DFT results

formula  symmetry  theory  result
cubic YPd₄Sn₁₂  Im-3, #204  r2SCAN  unscreened Drude plasma energy 3.32 eV; lowest plasmon frequency 13.93 eV; −Re(ε)/Im(ε) at a wavelength of 633 nm 0.29; solar absorptance at zero transmittance 31 %; VLT (10 nm film) 14 %; mean ε2 over 800–2500 nm (interband only, no Drude term) 61
monoclinic HfSbSe₄  C2/m, #12  r2SCAN+rVV10  unscreened Drude plasma energy 2.76 eV; minimum unscreened plasma energy over polarizations 1.30 eV; lowest plasmon frequency 18.77 eV; interband absorption onset energy 0.66 eV; solar absorptance at zero transmittance 68 %; VLT (10 nm film) 46 %
RhCuAuIn  Pmmm  r2SCAN  unscreened Drude plasma energy 4.73 eV; minimum unscreened plasma energy over polarizations 3.38 eV; −Re(ε)/Im(ε) at a wavelength of 633 nm 0.06; solar absorptance at zero transmittance 42 %; VLT (10 nm film) 29 %; width of the hyperbolic region 0.00 eV
tetragonal CoRh₂Ir  I-4m2, #119  r2SCAN  unscreened Drude plasma energy 6.15 eV; minimum unscreened plasma energy over polarizations 5.84 eV; −Re(ε)/Im(ε) at a wavelength of 633 nm 0.58; solar absorptance at zero transmittance 24 %; VLT (10 nm film) 8 %; width of the hyperbolic region 0.00 eV
monoclinic Pd₂RhTe₆  C2/m, #12  r2SCAN+rVV10  unscreened Drude plasma energy 3.12 eV; minimum unscreened plasma energy over polarizations 2.81 eV; lowest plasmon frequency 18.10 eV; −Re(ε)/Im(ε) at a wavelength of 633 nm 0.17; solar absorptance at zero transmittance 39 %; VLT (10 nm film) 21 %
rhombohedral Y₂ZnSe  R-3m, #166  r2SCAN  unscreened Drude plasma energy 3.47 eV; minimum unscreened plasma energy over polarizations 2.60 eV; lowest plasmon frequency 14.22 eV; −Re(ε)/Im(ε) at a wavelength of 633 nm 0.06; solar absorptance at zero transmittance 53 %; VLT (10 nm film) 42 %
tetragonal Pd₅GeSi  P4/mmm, #123  r2SCAN  unscreened Drude plasma energy 3.39 eV; lowest plasmon frequency 15.93 eV; −Re(ε)/Im(ε) at a wavelength of 633 nm 0.45; solar absorptance at zero transmittance 35 %; VLT (10 nm film) 21 %; width of the hyperbolic region 0.00 eV
tetragonal BaIr₂GaGe  I4mm, #107  r2SCAN  unscreened Drude plasma energy 3.81 eV; minimum unscreened plasma energy over polarizations 3.09 eV; lowest plasmon frequency 12.43 eV; solar absorptance at zero transmittance 51 %; VLT (10 nm film) 31 %; width of the hyperbolic region 0.21 eV
orthorhombic Rh₃Zn₅  Cmmm, #65  r2SCAN  unscreened Drude plasma energy 4.15 eV; minimum unscreened plasma energy over polarizations 3.60 eV; lowest plasmon frequency 14.15 eV; −Re(ε)/Im(ε) at a wavelength of 633 nm 0.15; solar absorptance at zero transmittance 41 %; VLT (10 nm film) 25 %
hexagonal La₃NiSn₃Ge₂  P-62m, #189  r2SCAN  unscreened Drude plasma energy 2.97 eV; minimum unscreened plasma energy over polarizations 2.03 eV; lowest plasmon frequency 13.49 eV; solar absorptance at zero transmittance 42 %; VLT (10 nm film) 22 %; width of the hyperbolic region 0.00 eV
tetragonal La₂Au₄ZnSi₃  P-4m2, #115  r2SCAN  unscreened Drude plasma energy 4.57 eV; minimum unscreened plasma energy over polarizations 3.82 eV; lowest plasmon frequency 13.23 eV; solar absorptance at zero transmittance 44 %; VLT (10 nm film) 25 %; width of the hyperbolic region 0.00 eV
tetragonal LaCoNiAs₂  P4/nmm, #129  r2SCAN  unscreened Drude plasma energy 3.65 eV; minimum unscreened plasma energy over polarizations 2.71 eV; lowest plasmon frequency 16.26 eV; solar absorptance at zero transmittance 49 %; VLT (10 nm film) 29 %; width of the hyperbolic region 0.00 eV